Formula, Space group, Theory, Result
Li2WO4, I4/mmm, HSE, cell volume (Z = 2) 147.1 Å³
ordered Mg₀.₅Cd₀.₅S₀.₅Te₀.₅, P3m1, PET-OMAD-S (machine-learned potential), cell volume V 113.8 Å³; number of atoms in the cell 4
delafossite cuprous aluminate, R3̄m, r2SCAN+rVV10, "volume of the conventional unit cell (hexagonal axes, Z = 3) 117.8 Å³"
Al2PAs, R3m, PET-OMAD-S (machine-learned potential), unit cell volume (hexagonal axes) 519.3 Å³; number of formula units Z 6
zinc zirconium hydride (ZnZrH₆), R3̄m, PET-OMAD-S (machine-learned potential), unit cell volume (hexagonal axes) 159.3 Å³; number of formula units Z 3
CuMg2GaW4O16, P2/c, HSE, cell volume (48 atoms) 523.2 Å³
TiBCl, P3̄m1, r2SCAN+rVV10, unit cell volume (6 atoms) 80.88 Å³
Zr2Ag3, P4/nmm, r2SCAN+rVV10, unit cell volume 190.8 Å³; number of formula units Z 2
ordered Ba₀.₅Sr₀.₅TiO₃, Cm, r²SCAN, volume of the conventional unit cell (20 atoms) 249.4 Å³; volume per atom 12.47 Å³
BaI2, P42/mnm, GGA-PBE, unit cell volume 345.7 Å³; number of formula units Z 2; volume per atom 57.61 Å³
calcium bismuth oxide (CaBi₂O₄), C2/m, r2SCAN+D3(BJ), cell volume (Z = 4) 470.6 Å³
intermetallic GdY₂Fe₉, R3m, GGA-PBE, cell volume V (hexagonal axes) 547.6 Å³; number of atoms in the cell 36; volume per atom 15.21 Å³
lead zinc sulfide (PbZn₅S₆), P3m1, PBE+D3, unit cell volume 258.2 Å³; number of atoms in the cell 12
yttrium gold fluoride (YAuF₆), R3̄, HSE, volume of the unit cell (hexagonal axes) 450.4 Å³; number of atoms in the cell 24
intermetallic YGa₃, Pm3̄m, r²SCAN, cell volume 76.49 Å³; number of atoms in the cell 4
Ti₃N₂S₂, P3̄m1, r²SCAN, volume of the conventional unit cell 93.87 Å³; number of atoms in the cell 7; volume per atom 13.41 Å³
Cs₂NaNbOCl₅, I4mm, SevenNet-0 (machine-learned potential), unit cell volume (20 atoms) 572.3 Å³
Sc2Te3, Fddd, r²SCAN, unit-cell volume 2428 Å³; number of formula units Z 16; volume per atom 30.35 Å³
intermetallic Li₃MgIr₄Zn₄, Cm, SevenNet-l3i5 (machine-learned potential), unit cell volume 337.6 Å³; number of formula units Z 2; volume per atom 14.07 Å³
C₁₂H₁₀As₂Te₂, P1, r2SCAN+D3(BJ), volume of the conventional unit cell 354.0 Å³; number of atoms in the cell 26
strontium zinc tin nitride (Sr₂ZnSnN₂), P4mm, r²SCAN, cell volume V 116.8 Å³; number of atoms in the cell 6
nickel zinc germanide (Ni₅Zn₄Ge₂), Immm, r²SCAN, conventional cell volume (22 atoms) 274.8 Å³
zirconium tantalum carbide (Zr₃TaC₄), Pm3̄m, GGA-PBE, unit cell volume 100.1 Å³; number of atoms in the cell 8
MgYIr2Ga2, P-3m1, revTPSS, unit cell volume 103.6 Å³; number of formula units Z 1; volume per atom 17.27 Å³